First-principles data

PW91 predicts that B2 RuGa (Pm-3m, #221) has an average DOS within approximately ±0.2 eV of the Fermi level of 0.924 states/eV per atom, an average Fermi velocity of 4.692 10⁵ m/s, a Hill shear modulus of 89.03 GPa, an E_VRH of 233.0 GPa, a C11 of 296.0 GPa and a C12 of 156.2 GPa.
RPBE+D3 gives purple gold (Fm-3m, #225) (using the AuIn2 cell parameters) an average DOS within approximately ±0.2 eV of the Fermi level of 0.421 states/eV per atom and an average Fermi velocity of 9.427 10⁵ m/s.
GGA-PBE gives the (100) Ir1 O4 Ti1 surface (Cmmm, #65) (9.6-Å-thick slab) an average DOS within approximately ±0.2 eV of the Fermi level of 0.630 states/eV per atom.
r²SCAN predicts that C2 Nb1 Ti1 (R-3m, #166) has an average DOS within approximately ±0.2 eV of the Fermi level of 0.304 states/eV per atom and an average Fermi velocity of 6.516 10⁵ m/s.
LDA gives AlB2-type niobium diboride (P6/mmm, #191) (+2% uniaxial deformation along [11-20], cell otherwise fixed) an average DOS within approximately ±0.2 eV of the Fermi level of 0.340 states/eV per atom and an average Fermi velocity of 8.062 10⁵ m/s.
optB88-vdW gives Mo1 Ni1 (Pm-3m, #221) an average DOS within approximately ±0.2 eV of the Fermi level of 1.581 states/eV per atom.
WC gives C1 Ru1 Zr2 (P63/mmc, #194) an average DOS within approximately ±0.2 eV of the Fermi level of 0.678 states/eV per atom.
PBE+SOC predicts that Hf2 Pd1 (I4/mmm, #139) ((001) biaxial strain, ε = -0.5%) has an average DOS within approximately ±0.2 eV of the Fermi level of 0.613 states/eV per atom and an average Fermi velocity of 4.633 10⁵ m/s.
GGA-PBEsol predicts that ditantalum silicide (I4/mcm, #140) has an average DOS within approximately ±0.2 eV of the Fermi level of 0.548 states/eV per atom, a Drude plasma energy ħω_p averaged over directions of 3.380 eV, a free-carrier plasma energy in the ab plane of 3.114 eV, a c-axis Drude plasma frequency of 3.857 eV, a product of resistivity and electron mean free path, averaged over directions of 18.14 10⁻¹⁶ Ω m² and a resistivity–mean free path product in the basal plane of 19.37 10⁻¹⁶ Ω m².
r2SCAN+rVV10 predicts that Mo2 Ti1 (I4/mmm, #139) has an average DOS within approximately ±0.2 eV of the Fermi level of 0.762 states/eV per atom and an average Fermi velocity of 4.896 10⁵ m/s.
LDA predicts that LaIn2 (P63/mmc) has an average DOS within approximately ±0.2 eV of the Fermi level of 0.667 states/eV per atom.
GGA-PBE gives NiAs-type rhodium monotelluride an average DOS within approximately ±0.2 eV of the Fermi level of 0.715 states/eV per atom.